Crystal	Symmetry	Functional	Remark	Result
ordered CdTe0.75Se0.25	Pmm2	r²SCAN	-	VBM shift per unit temperature at 300 K excluding lattice expansion 0.18 meV/K; fixed-lattice zero-point renormalisation of the valence band edge 24 meV; fixed-lattice ΔE_VBM(300 K) 68 meV
Mg2FeH6	Fm-3m	r²SCAN	-	VBM shift per unit temperature at 300 K excluding lattice expansion 0.41 meV/K; fixed-lattice zero-point renormalisation of the valence band edge 352 meV; fixed-lattice ΔE_VBM(300 K) 412 meV
tin monoxide (SnO)	Pmn21	r²SCAN	-	temperature coefficient of the conduction band edge at 300 K (fixed lattice) -0.33 meV/K; zero-point renormalization of the conduction band minimum at fixed lattice parameters -72 meV; fixed-lattice ΔE_CBM(300 K) -145 meV
ordered ZnGe0.5Si0.5P2	I-4	r²SCAN	-	temperature coefficient of the conduction band edge at 300 K (fixed lattice) -0.18 meV/K; zero-point renormalization of the conduction band minimum at fixed lattice parameters -45 meV; fixed-lattice ΔE_CBM(300 K) -77 meV
PKU-5 (Al4B6O15)	-	r²SCAN	-	VBM shift per unit temperature at 300 K excluding lattice expansion 0.31 meV/K; fixed-lattice zero-point renormalisation of the valence band edge 590 meV; fixed-lattice ΔE_VBM(300 K) 637 meV
magnesium boron nitride (Mg3BN3)	P4/mmm	r²SCAN	By 300 K the gap moves by over half of itself, which is too much for a theory of second order	temperature coefficient of the conduction band edge at 300 K (fixed lattice) -0.25 meV/K; zero-point renormalization of the conduction band minimum at fixed lattice parameters -192 meV; fixed-lattice ΔE_CBM(300 K) -221 meV